compound & space group & theory & result \\
\hline
Li$_{2}$ZnSiS$_{2}$Te$_{2}$ & C2 & DFT-PBEsol & volume of the unit cell (16 atoms) 367.0 Å³; volume per atom 22.94 Å³ \\
Ba3Sr4 & I4/mmm & DFT-PBEsol & volume of the unit cell (14 atoms) 759.2 Å³; volume per atom 54.23 Å³ \\
Y$_{2}$Ni$_{3}$ & Cmce & SevenNet-0 (machine-learned potential) & volume of the unit cell 354.0 Å³; number of formula units Z 4; volume per atom 17.70 Å³ \\
Ag$_{2}$SnSTe$_{2}$ & P3m1 & DFT-r2SCAN & volume of the unit cell (Z = 1) 146.1 Å³ \\